Computed values

Cu2GaBSe4 [I-4] | r2SCAN with spin–orbit coupling | undoped Seebeck coefficient (a, 900 K): -506 μV/K | undoped Seebeck coefficient (c, 900 K): -466 μV/K
HfScIn [P4/nmm] | HSE06 (remark: without LO-TO splitting) | top optical phonon: 202 cm-1
YAl8 [Pnma] | r2SCAN | electrons per atom (filled shells, Y 4d): 2.4 | band centre from the Fermi level (filled shells, Y 4d): -2.25 eV | electrons per atom (filled shells, Al 3p): 2.1 | band centre from the Fermi level (filled shells, Al 3p): -3.93 eV
C2H12N6O8S2Zn [I-42d] | r2SCAN and r2SCAN+rVV10 | refractive indices for light polarised (across c): 1.533 | refractive indices for light polarised (along c): 1.537
pyrochlore Lu2V2O7 [Fd-3m] | r2SCAN+DMFT at 600 K | magnetic ions' share of the states at the poorer edge of the gap by DMFT, taken as 0 if there is no gap or a wide band sets it: 85 %
C4H7ClN2Na2O4S [Imma], free holes | r2SCAN with spin–orbit coupling | Seebeck coefficient at 600 K (doping 1e+18 per cm³): 708 μV/K | Seebeck coefficient at 600 K (doping 1e+19 per cm³): 510 μV/K | Seebeck coefficient at 600 K (doping 1e+20 per cm³): 311 μV/K | Seebeck coefficient at 600 K (doping 1e+21 per cm³): 109 μV/K
ZnP3 [Pmmn], temperature: 300 K | r2SCAN (remark: metallic, and in good metals electrons carry most of the heat; the lattice part leaves out scattering by electrons, so may be too high) | lattice thermal conductivity within one 100 nm grain (a): 7.8 W/(m K) | lattice thermal conductivity within one 100 nm grain (b): 6.8 W/(m K) | lattice thermal conductivity within one 100 nm grain (c): 5.5 W/(m K)
C11H15N3O3 [P-1] | r2SCAN with spin–orbit coupling | valence spin splitting: 0.00 meV | valence spin splitting coefficient α: 0.00 eV Å | conduction spin splitting: 0.00 meV | conduction spin splitting coefficient α: 0.00 eV Å